DFT results

compound	symmetry	method	result
La3RhAl3Ge2	P-62m	r2SCAN	electric field gradient V_zz at Al -2.89 ×10²¹ V/m²; aluminum electric field gradient (EFG) asymmetry parameter 0.13; Al NQCC (absolute value) 10.2 MHz; max. NQR freq. (Al) 3.06 MHz; electric field gradient V_zz at Ge -13.5 ×10²¹ V/m²; germanium electric field gradient (EFG) asymmetry parameter 0.00
monoclinic Ag2Zn3Al	C2/m	r2SCAN	electric field gradient V_zz at Al -1.83 ×10²¹ V/m²; aluminum electric field gradient (EFG) asymmetry parameter 0.23; Al NQCC (absolute value) 6.48 MHz; max. NQR freq. (Al) 1.92 MHz